DFT results

K2Li2SnTe4 (space group Fmm2), 119Sn Mössbauer spectrum; r2SCAN+rVV10; chemical isomer shift of tin relative to SnO2 or CaSnO3 1.78 mm/s; quadrupole splitting ΔE_Q of Sn 0.15 mm/s; electric field gradient V_zz at Sn -1.85 ×10²¹ V/m²; quadrupole asymmetry parameter for tin 0.05
Ca7H12Cl2 (space group #174), at 600 K; r2SCAN meta-GGA; lattice contribution to the thermal conductivity 3.2 W/(m K); lattice thermal conductivity without isotope scattering 3.2 W/(m K); κ_L at 100 nm grain size 2.8 W/(m K); thermal diffusivity α (lattice only) 1.2 mm²/s; isochoric volumetric heat capacity 2.59 MJ/(m³ K); heat-capacity-weighted anharmonic linewidth-to-frequency ratio in percent 6.2